{"compound": "C7H4CoO2S", "space_group": "C2/c, #15", "method": "r2SCAN+rVV10", "electron effective mass m* (in-plane) [m0]": 3.1, "electron effective mass mn* (density of states) [m0]": 4.2, "NC (300 K) [per cm³]": 2.2e+20, "energy distance to the next-lowest conduction band with the same spin orientation [eV]": 0.05, "hole effective mass mp* [m0]": 9.0, "in-plane mh* [m0]": 6.0}
{"compound": "PtGe2Te2S2", "space_group": "C2/m, #12", "method": "r2SCAN+rVV10", "electron effective mass m* (in-plane) [m0]": 0.17, "electron effective mass mn* (density of states) [m0]": 0.17, "NC (300 K) [per cm³]": 1.8e+18, "E_CB2 − E_CB1 [eV]": 1.32, "hole effective mass mp* [m0]": 0.51, "in-plane mh* [m0]": 0.67}